Computed values

K3RhV2O8 in P-3m1
functional: r²SCAN
average volume per atom: 14.5 Å3/atom

Cs3MnCl5 in I4/mcm
functional: r²SCAN+U+rVV10
stiffness coefficient c11: 24.3 GPa
stiffness coefficient c12: 9.3 GPa
stiffness coefficient c13: 13.2 GPa
stiffness coefficient c33: 25.5 GPa
stiffness coefficient c44: 12.7 GPa
stiffness coefficient c66: 9.9 GPa

ReGaSi in P4/nmm
functional: r²SCAN + spin-orbit coupling
remark: The undoped crystal's own electrons and holes change the coefficient by 10 μV/K or more up to 10¹⁸ per cm³ at 300 K, up to 10¹⁹ at 600 K and up to 10²⁰ at 900 K, and the second set's often at heavier doping and lower temperature too. Those values hang on the gap, and on giving electrons and holes the same relaxation time. HSE06 gives these bands a gap of 0.63 eV
thermoelectric power of the undoped crystal parallel to the a axis at 300 K: 298 μV/K
thermoelectric power of the undoped crystal parallel to the a axis at 600 K: 162 μV/K
thermoelectric power of the undoped crystal parallel to the a axis at 900 K: 126 μV/K
Seebeck coefficient Sc of the undoped material at 300 K: -720 μV/K
Seebeck coefficient Sc of the undoped material at 600 K: -509 μV/K
Seebeck coefficient Sc of the undoped material at 900 K: -435 μV/K

YInO3 in Pnma, negative charge carriers (e⁻)
functional: r²SCAN + spin-orbit coupling
maximum PF/τ at 300 K: 2.6 ×10¹⁰ W/(m K² s)
maximum PF/τ at 600 K: 7.2 ×10¹⁰ W/(m K² s)
maximum PF/τ at 900 K: 13 ×10¹⁰ W/(m K² s)

Pb2Ti4O9F2 in C2/m
functional: r²SCAN
Ti–O nearest-neighbor distance: 1.76 Å
Ti–F nearest-neighbor distance: 2.29 Å
Pb–F nearest-neighbor distance: 2.42 Å

Ccce AuSn4(110) on F-43m ZnSe(110)
functional: r²SCAN+rVV10
closest atomic contact across the interface: 2.60 Å
interfacial dipole: -0.42 eV

In2GaAsSb2 in I-4m2, (100) facet, slab thickness = 11.0 Å
functional: HSE
calculated band-gap energy: 1.02 eV

Ba5SrZn6 in Cmmm
functional: r²SCAN
free-carrier plasma energy without interband screening: 4.07 eV
lowest of the three principal unscreened plasma energies: 3.82 eV
lowest plasmon energy ħω_pl: 3.57 eV
photon-energy span of the clear window above the plasmon: 0.00 eV
localised surface plasmon Q factor (−ε1/ε2) for 633 nm light: 0.34
solar absorptivity of the opaque material: 34 %

Li2CaSiSe4 in I-42m
functional: HSE
calculated smallest valence-to-conduction band separation at the same k-point: 2.74 eV

amorphous In50Sn24Zn17Al9 oxide
functional: r²SCAN with HSE06's shift
remark: a learned potential made the glass
refractive index n at λ = 633 nm: 2.071

Rh6Sn4B in P6_3/mmc
functional: r²SCAN
ε2^inter(3 eV): 10
ε2^inter(5 eV): 8.2

Fm-3m Au(111) on Fm-3m Yb(111)
functional: r²SCAN+rVV10
W_sep: 3.01 J m-2
closest atomic contact across the interface: 2.76 Å

YAgSeS in P21
functional: r²SCAN
largest linear electro-optic coefficient: 1.31 pm/V
max. electro-optic FOM (n³r): 26.9 pm/V
largest n³r divided by the dielectric constant along the field: 1.56 pm/V

TeSe2 in C2/m
functional: r²SCAN+rVV10
stiffness coefficient c46: -6.3 GPa

NiGaSn in Cmce
functional: r²SCAN
magnetization M: 0.00 Bohr magnetons per atom

BiNbO4 in Cmc21, -2% uniaxial strain along [010]
functional: r²SCAN
maximum first-shell Nb–neighbour separation r_max: 2.175 Å
mean transverse strain ε_trans: 0.252 %

HgSiN in P-3m1
functional: r²SCAN+rVV10
net transport spin polarization along the majority-spin direction: 0.00 %
rms Fermi velocity: 8.73 10⁵ m/s
smallest unscreened plasma frequency for any polarisation direction: 1.01 eV
resistivity–MFP product: 23.7 10⁻¹⁶ Ω m²
ρλ along the best axis: 16.4 10⁻¹⁶ Ω m²
resistivity times electron mean free path along the axis where the product is largest: 217.6 10⁻¹⁶ Ω m²

Pd2In3 in P-3m1
functional: HISS
remark: doubtful
density of states within about 0.4 eV of the Fermi energy: 0.263 states/eV per atom

SrLuPt2Ga2 in P-3m1
functional: MACE-MPA-0 (machine-learned potential)
formation energy: -1.00 eV atom⁻¹

Cu4Zn3 in R-3
functional: r²SCAN
free-carrier plasma energy without interband screening: 9.24 eV
lowest plasmon energy ħω_pl: 2.71 eV
photon-energy span of the clear window above the plasmon: 0.00 eV
localised surface plasmon Q factor (−ε1/ε2) for 633 nm light: 9.3
solar absorptivity of the opaque material: 15 %
luminous transmittance of a 10 nm thick film: 63 %

non-crystalline Fe61Co19Zr14B6
functional: r²SCAN
remark: a learned potential made the glass
dens.: 7.56 g/cm³

SiS2 in P2_1/c, substitutional P impurity at the Si site, under the most favorable growth conditions for the defect
functional: r²SCAN+rVV10 with HSE06 band edges
defect formation energy ΔHD,q (q = +1, EF = EV): -1.35 eV
defect formation energy ΔHD,q (q = 0, EF = EV): 1.08 eV
defect formation energy ΔHD,q (q = -1, EF = EV): 3.68 eV

ZnB9N in R-3m, (10-11) facet, terminated by 3 B, with B beneath
functional: r²SCAN
vacuum work function: 4.85 eV

Sr2PBr in R-3m
functional: r²SCAN+rVV10
shear modulus G: 22 GPa
tensile modulus: 55 GPa

TiNi5 in Cmmm, -1.5% biaxial strain in the (001) plane
functional: HSE
density of states within about 0.2 eV of the Fermi energy: 0.450 states/eV per atom
strain energy per atom: 4.489 meV per atom
mean in-plane stress σ∥ (positive = tensile): -4.292 GPa

CsK2HgBr5 in Immm
functional: r²SCAN+rVV10
calculated minimum vertical band gap in the presence of SOC: 1.98 eV

Na2Ir(OH)6 in P-1
functional: r²SCAN+rVV10
average spin moment ms per Ir site including the moments it induces: 1 μB

U2Mn12P7 in P-6
functional: r²SCAN
calculated band-gap energy: 0.00 eV

Rb6Si10O23 in Amm2
functional: r²SCAN
Si–O nearest-neighbor distance: 1.57 Å
Rb–O nearest-neighbor distance: 2.99 Å

Be2SnSiAs4 in I-4, substitutional Al impurity at the Sn site, under the most favorable growth conditions for the defect
functional: r²SCAN with HSE06 band edges
defect formation energy ΔHD,q (q = 0, EF = EV): 0.47 eV
defect formation energy ΔHD,q (q = -1, EF = EV): 0.50 eV

C6H2N14O4 in P21/c
functional: r²SCAN+rVV10
E_hull: 616 meV per atom
cohesion energy: 4.76 eV atom⁻¹
mass per unit volume: 1.91 g/cm³

ZnO-In2O3-SnO2-Ga2O3 glass (22 mol% SnO2, 12.7 mol% In2O3 and 2.9 mol% Ga2O3, balance ZnO)
functional: r²SCAN+rVV10
remark: a learned potential made the glass
dens.: 6.13 g/cm³